Calculated properties

At the r2SCAN meta-GGA level, Tm$_5$Y$_{11}$O$_{24}$ (No. 1) (remark: 4f levels left out) shows a theoretical band gap of 4.68 eV.
According to HSE12s, In$_3$AlPNSb$_2$ (No. 6) has a theoretical band gap of 0.00 eV.
According to HSEsol, Ba$_2$ZrNbO$_6$ (No. 225) (under 2 GPa) has a theoretical band gap of 0.00 eV.
According to HSE06 hybrid DFT, CsMnScSe$_3$ (No. 63) has a theoretical band gap of 2.56 eV.
At the HSE06 hybrid DFT level, Gd₆IrCl₁₀ (P-1) shows a theoretical band gap of 0.56 eV.
According to r2SCAN meta-GGA, Sc$_5$Ir$_4$Pt (No. 123) has a theoretical band gap of 0.00 eV.
At the DFT (PBEsol) level, Mg$_2$Al$_3$GaO$_8$ (No. 8) shows a theoretical band gap of 4.27 eV.
According to r2SCAN meta-GGA, CaCu2Se4 (I41/a) (at 1 GPa) has a theoretical band gap of 0.00 eV.
According to HSE06 hybrid DFT, Cs2Cu(SeO4)2 (P-1) has a theoretical band gap of 4.17 eV.
At the HSE06 hybrid DFT level, the (110) face of InAlBi$_2$ (No. 122) (4.6 Å thick layer) shows a theoretical band gap of 1.38 eV.
At the HSE06 hybrid DFT level, Y$_3$AmS$_6$ (No. 11) shows a theoretical band gap of 1.23 eV.
At the DD-r2SCANH level, C$_3$H$_5$NSe$_2$ (No. 2) shows a theoretical band gap of 4.81 eV.